ordered Hf$_{0.5}$Zr$_{0.5}$B$_2$ (P6/mmm, No. 191) by r2SCAN meta-GGA -> plasma frequency ω$_p$ 4.63 eV, root mean square (RMS) electron velocity on the Fermi surface 9.83 ×10⁵ m/s, figure of merit ρ$_{0λ}$ 23.1 ×10⁻¹⁶ Ω m², smallest intraband plasma frequency 4.32 eV, maximum plasma frequency 4.77 eV, ρλ product along the best axis 21.6 ×10⁻¹⁶ Ω m²
Pt$_6$TaTi (P4/mmm, No. 123) by r2SCAN meta-GGA -> plasma frequency ω$_p$ 2.71 eV, root mean square (RMS) electron velocity on the Fermi surface 2.37 ×10⁵ m/s, figure of merit ρ$_{0λ}$ 17.7 ×10⁻¹⁶ Ω m², smallest intraband plasma frequency 2.62 eV, maximum plasma frequency 2.88 eV, ρλ product along the best axis 15.5 ×10⁻¹⁶ Ω m²